Calculations on AsGaIn3Sb3 [R3m, No. 160] with DFT-r2SCAN yield a density ρ of 5.553 g/cc, an average nearest-neighbor distance ⟨dNN⟩ of 2.701 Å, a cell parameter a of 4.484 Å, a c-axis length of 44.02 Å and an average nearest-neighbor distance at the 4-coordinate As site of 2.695 Å.

With DFT-r2SCAN, we obtain for La2MgSiO6 [R-3] a density ρ of 6.40 g/cc.

Calculations on Ge20Si16Sb7Se57 glass (at.%) with r2SCAN+rVV10 (remark: a learned potential made the glass) yield a density ρ of 4.20 g/cc.

With DFT-r2SCAN, we obtain for GeSc3Te2 [R-3m, No. 166] a density ρ of 5.30 g/cc, an energy relative to competing phases of -6 meV atom⁻¹, a cohesive energy of the solid of 4.68 eV atom⁻¹ and a DOS at EF of 0.52 per eV per atom.

With DFT-r2SCAN, we obtain for Y2AgAl3 [R-3m] a density ρ of 5.01 g/cc, an energy relative to competing phases of 14 meV atom⁻¹, a cohesive energy of the solid of 4.17 eV atom⁻¹ and a DOS at EF of 0.59 per eV per atom.

Calculations on LaPdSi3 [I4mm, No. 107] with DFT-r2SCAN yield a density ρ of 5.95 g/cc, an energy relative to competing phases of 5 meV atom⁻¹, a cohesive energy of the solid of 5.13 eV atom⁻¹ and a DOS at EF of 0.25 per eV per atom.

Calculations on Rb2PaTaO6 [Fm-3m] with DFT-r2SCAN yield a density ρ of 7.57 g/cc, an energy relative to competing phases of 6 meV atom⁻¹ and a cohesive energy of the solid of 6.39 eV atom⁻¹.

With DFT-r2SCAN, we obtain for CaGdCo4As4 [P4/mmm] a density ρ of 7.60 g/cc, an energy relative to competing phases of 38 meV atom⁻¹, a cohesive energy of the solid of 4.29 eV atom⁻¹ and a DOS at EF of 0.40 per eV per atom.

With r2SCAN+rVV10, we obtain for Ge47Te22Se31 glass (at.%) (remark: a learned potential made the glass) a density ρ of 5.083 g/cc, a Young's modulus of elasticity of 29.188 GPa, a mean number of nearest neighbours of 2.947, a bond length averaged over all bonds of 2.584 Å and an energy of formation ΔEf of -0.056 eV atom⁻¹.

Calculations on C2TaZr [R-3m, No. 166] with DFT (LDA) yield a density ρ of 10.66 g/cc, an energy relative to competing phases of -18 meV atom⁻¹ and a DOS at EF of 0.28 per eV per atom.

With r2SCAN+rVV10, we obtain for (PbO)0.571(Bi2O3)0.25(Ga2O3)0.179 glass (remark: a learned potential made the glass) a density ρ of 7.75 g/cc.

Calculations on Ba2BiLaO6 [R-3, No. 148] with DFT-r2SCAN yield a density ρ of 7.00 g/cc.

Calculations on amorphous Ge19Te63Se18 with r2SCAN+rVV10 (remark: a learned potential made the glass) yield a density ρ of 5.189 g/cc, a Young's modulus of elasticity of 17.410 GPa, a mean number of nearest neighbours of 2.473, a bond length averaged over all bonds of 2.632 Å and an energy of formation ΔEf of 0.016 eV atom⁻¹.

Calculations on P2Se5 [P-1, No. 2] (spin polarisation off) with r2SCAN+rVV10 yield a density ρ of 3.97 g/cc and a cohesive energy of the solid of 2.95 eV atom⁻¹.

With r2SCAN+rVV10, we obtain for amorphous As8Sb8Te84 (remark: a learned potential made the glass) a density ρ of 5.726 g/cc, a Young's modulus of elasticity of 19.317 GPa, a mean number of nearest neighbours of 2.443, a bond length averaged over all bonds of 2.834 Å and an energy of formation ΔEf of 0.101 eV atom⁻¹.

With r2SCAN+rVV10, we obtain for Ge21As23Sb26Te30 glass (at.%) (remark: a learned potential made the glass) a density ρ of 5.601 g/cc, a Young's modulus of elasticity of 29.240 GPa, a mean number of nearest neighbours of 3.003, a bond length averaged over all bonds of 2.697 Å and an energy of formation ΔEf of 0.080 eV atom⁻¹.